Compound	Space group	Theory	Unit-cell volume [Å³]	Number of formula units Z
RhAgPtNiAl4	Pmmm	DFT-LDA	107.0	1